Computed values

- Zr6PtIn [Pm-3]: hybrid DFT (HSE06) theoretical bandgap energy 0.00 eV
- Au5Sn6 [C2/m]: DFT (r2SCAN) spectral width of the hyperbolic regime 0.00 eV, interband ε2 averaged over 800–2500 nm 75
- Ti2Ta5V2Ge3C6 [P-6m2]: DFT (r2SCAN) (remark: the magnetic order is undecided) largest atomic magnetic moment 0.40 μB, saturation magnetisation μ_0M_s 0.05 T, absolute value of the spin polarization at EF 10 %, energy advantage of parallel spin alignment over the best alternative arrangement 0.0 meV per magnetic atom
- ZrAu2Zn [Fm-3m]: SOGGA DOS within ~0.2 eV of EF 0.394 states/eV per atom, ⟨vF⟩ 6.849 10⁵ m/s, Drude plasma energy ħω_p averaged over directions 5.467 eV, orientation-averaged ρλ product 12.16 10⁻¹⁶ Ω m²
- SrNiBi2 [C2/m]: r²SCAN+rVV10 density of states at the Fermi level with spin-orbit coupling 0.72 per eV per atom
- Al0.756In0.244Sb [F-43m], random alloy: hybrid DFT (HSE06) energy of the lowest conduction band near the k-point (0.89, 0, 0) above the valence-band top 1.72 eV, energy of the lowest conduction band near the k-point (0.39, 0.39, 0.39) above the valence-band top 1.74 eV
- cristobalite-type BPO4: DFT (r2SCAN) phonon free energy Fph(50 K) 121 meV atom⁻¹, phonon free energy Fph(100 K) 120 meV atom⁻¹, phonon free energy Fph(200 K) 116 meV atom⁻¹, phonon free energy Fph(298 K) 108 meV atom⁻¹, phonon free energy Fph(600 K) 58 meV atom⁻¹, phonon free energy Fph(1000 K) -56 meV atom⁻¹
- YSc3O6 [Ia-3], magnesium atom occupying a scandium lattice site (MgSc): r²SCAN with HSE06 band edges (0/1-) defect level above the top of the valence band 1.07 eV, (0/1-) defect level below the bottom of the conduction band 4.34 eV
- orthorhombic ThSe2(100) on tetragonal InGaAs2(100) [zincblende (110)]: r²SCAN+rVV10 separation work 0.50 J m⁻², shortest film–substrate distance 2.39 Å, interfacial dipole 0.83 eV
- AgCuInGaTe4 [I-4], gallium antisite on the indium site (GaIn), in the growth that favours it most: r²SCAN+rVV10 with HSE06 band edges E_form (EF at midgap) 0.05 eV
- Sr7CaPt2O12 [R32]: DFT (r2SCAN) formation energy per atom -2.52 eV atom⁻¹
- chalcopyrite Ga2SbAs, holes: HSE06+SOC Seebeck coefficient α for a doping density of 1e+18/cm³ at 900 K 577 μV/K, Seebeck coefficient α for a doping density of 1e+19/cm³ at 900 K 387 μV/K, Seebeck coefficient α for a doping density of 1e+20/cm³ at 900 K 207 μV/K, Seebeck coefficient α for a doping density of 1e+21/cm³ at 900 K 85 μV/K
- Ca3ZrPd4 [P4/mmm]: DFT (r2SCAN) ε′(633 nm) -9.3, dielectric loss factor ε″ at 633 nm wavelength 10
- chalcopyrite CuGaTe2 [I-42d], F on Te's site, in the growth that favours it most: r²SCAN+rVV10 with HSE06 band edges (remark: further charges may be stable) E_form (EF at midgap) 2.16 eV
- KNbO2F2 [Ama2]: DFT (r2SCAN) shear modulus 27 GPa, modulus of elasticity in tension 69 GPa
- Cu3Sb2 [Ibam]: DFT (r2SCAN) CIELAB lightness L* 82, CIE 1976 a* coordinate 6, CIE b* 6, CIE 1976 a,b chroma 9
- Nd3CuSnS7 [P63]: DFT (r2SCAN) effective longitudinal optical phonon frequency 32 meV
- K2W2O7 [P21/c]: DFT (r2SCAN) highest infrared-active longitudinal optical mode frequency 927 cm⁻¹
- NbPt2Zn [P4/mmm], (101) surface, ending in half a plane of Zn over Pt: DFT (r2SCAN) out-of-plane displacement of outer zinc atoms (positive away from the slab centre) -0.15 Å
- NaZnCl3 [R-3]: DFT (r2SCAN) (remark: without LO-TO splitting) maximum zone-center phonon frequency (no LO-TO splitting) 260 cm⁻¹
- Ru3Ir2PdNi6 [Pmm2]: PET-OMat-S (machine-learned potential) cell volume per atom 12.6 Å3/atom
- rock-salt LaBi, holes: r²SCAN+SOC (remark: The undoped crystal's own electrons and holes change the coefficient by 10 μV/K or more up to 10²⁰ per cm³ at 300 K, up to 10²⁰ at 600 K and up to 10²¹ at 900 K, and the second set's often at heavier doping and lower temperature too. Those values, of which some even have their sign reversed, hang on the overlap, and on giving electrons and holes the same relaxation time. r2SCAN can close a real gap. HSE06 gives these bands no gap) Seebeck coefficient α for a doping density of 1e+18/cm³ at 600 K -17 μV/K, Seebeck coefficient α for a doping density of 1e+19/cm³ at 600 K -17 μV/K, Seebeck coefficient α for a doping density of 1e+20/cm³ at 600 K -13 μV/K, Seebeck coefficient α for a doping density of 1e+21/cm³ at 600 K 50 μV/K
- Y2MnZrS6 [R3]: hybrid DFT (HSE06) largest local magnetic moment (spin contribution) 4.509 μB
- AgNiRuF6 [P-31c]: hybrid DFT (HSE06) theoretical Eg (direct) 2.66 eV